Simulation summary

When electrons in the conduction band of LuAuSi (P6̄m2, No. 187) is calculated with r2SCAN with spin–orbit coupling (remark: The undoped crystal's own electrons and holes change the coefficient by 10 μV/K or more up to 10²¹ per cm³ at 300 K, up to 10²¹ at 600 K and up to 10²¹ at 900 K, and the second set's often at heavier doping and lower temperature too. Those values hang on the overlap, and on giving electrons and holes the same relaxation time. r2SCAN can close a real gap. HSE06 gives these bands no gap), the Seebeck coefficient at 900 K (doping 1e+18 per cm³) is -22 μV/K, the Seebeck coefficient at 900 K (doping 1e+19 per cm³) is -22 μV/K, the Seebeck coefficient at 900 K (doping 1e+20 per cm³) is -24 μV/K and the Seebeck coefficient at 900 K (doping 1e+21 per cm³) is -38 μV/K.
We ran r2SCAN with spin–orbit coupling on hole-type charge carriers in ordered Sr₀.₅Ca₁.₅Si (Pmc2₁, No. 26) (remark: The undoped crystal's own electrons and holes change the coefficient by 10 μV/K or more up to 10¹⁸ per cm³ at 600 K and up to 10¹⁹ at 900 K, and the second set's often at heavier doping and lower temperature too. Those values, of which some even have their sign reversed, hang on the gap, and on giving electrons and holes the same relaxation time. r2SCAN usually makes a gap too narrow. HSE06 gives these bands a gap of 0.81 eV) and found that its Seebeck coefficient at 900 K (doping 1e+18 per cm³) is -167 μV/K, its Seebeck coefficient at 900 K (doping 1e+19 per cm³) is 362 μV/K, its Seebeck coefficient at 900 K (doping 1e+20 per cm³) is 308 μV/K and its Seebeck coefficient at 900 K (doping 1e+21 per cm³) is 140 μV/K.